1. monoclinic IrSn (C2/m): PBE E_f -0.16 eV atom⁻¹
2. ZnTe, doped with 10^17.5 cm⁻³ P and 10^17.5 cm⁻³ S, grown at 500 °C with anion share 1: r²SCAN log₁₀ of the free-hole density n_h in cm⁻³ 18.03, acceptor binding energy 0.0447 eV, chemical potential excess over saturation -0.0806 eV
3. cubic CrW (Pm3̄m): PBEsol atomic volume 13.4 Å3/atom
4. beta-GaSe, start: r²SCAN: derived from G₀W₀@r²SCAN calculated abs(E_g(G0W0) − 2.3 eV) 0.14 eV
5. rhombohedral PbSnO₃ (R3̄): r2SCAN E_f -1.62 eV atom⁻¹
6. CrB-type YSi (Cmcm): MACE-MPA-0 (machine-learned potential) atomic volume 21.7 Å3/atom
7. cubic PrMgNi₄ (F4̄3m): r2SCAN (remark: 4f moments left out) maximum atomic magnetic moment μ_max 0.23 μB, μ_0M_s 0.09 T, absolute spin polarisation at the Fermi level 51 %, magnetic energy difference ΔE = E_other − E_FM (lowest-energy other order) 6 meV per magnetic atom
8. Zn5S3Se2 (R3m), (11-20) surface, 7.9 Å film: PBE calculated E_g (direct) 2.303 eV
9. GaAlN2 (Pmc21): HSE06@PBE calculated E_g (direct) 4.562 eV
10. rock salt BaS, (001) biaxial strain, ε = +2.4%: r2SCAN calculated E_g (direct) 2.648 eV [experiment: unstrained BaS (NaCl type, Fm-3m): smallest direct gap = 3.94 eV (single crystal, 2 K, direct gap at X point)]
11. orthorhombic Ca₂Rh₃Si₅ (Ibam): r2SCAN net magnetization 0.00 μ_B/atom
12. α-Hg₂MoO₄ (C2/c): r²SCAN+D4 E_f -1.40 eV atom⁻¹
13. rock salt KH, lattice fixed to that of RbH: PBEsol (remark: doubtful) hole conductivity effective mass (directional harmonic mean) 1.347 m_e
14. rhombohedral ScAlO₃ (R3c): LDA calculated VBM–CBM gap 4.58 eV
15. Pr2Co2Si2I (I4/mmm): r2SCAN (remark: 4f moments left out) net magnetization 0.00 μ_B/atom
16. hexagonal RbAu₂ (P6/mmm): r²SCAN+rVV10 E_f -0.16 eV atom⁻¹
17. rhombohedral LiMo₆S₈ (R3̄): PBEsol net magnetization 0.00 μ_B/atom
18. trigonal LuCuTe₂ (P3m1), temperature: 600, doping: 20: r2SCAN N_v*K* for electrons (n = 10²⁰ cm⁻³, T = 600 K) 10.1, n-type power factor anisotropy at 600 K (best-axis peak over worst-axis value at the same doping) 45.0, N_v*K* for holes (p = 10²⁰ cm⁻³, T = 600 K) 1.7, ratio of the maximum p-type power factor along the best axis to the worst-axis power factor at the same carrier concentration and 600 K 1.0
19. monoclinic Bi₂SiO₅ (C2/m): r2SCAN atomic volume 13.5 Å3/atom
20. rhombohedral ScNiAl₅Si (R3m): r2SCAN atomic volume 17.8 Å3/atom
21. CaCeF6 (Fm-3m): r2SCAN density 2.83 g/cc, decomposition energy (negative if stable) 49 meV per atom, cohesive energy per atom 5.45 eV atom⁻¹ [experiment: CaCeF6 (hexagonal): density = 5.01 g/cm³ (X-ray density)]
22. KZn2(BO3)Cl2 (R32): HSE06 calculated smallest valence-to-conduction band separation at the same k-point 5.93 eV, density 2.61 g/cc, decomposition energy (negative if stable) -34 meV per atom
23. trigonal Hf₂TaC₂N (P3m1): PET-OMAD-S (machine-learned potential) atomic volume 11.5 Å3/atom
24. rhombohedral RaUO₄ (R3̄m): r²SCAN+rVV10 atomic volume 15.4 Å3/atom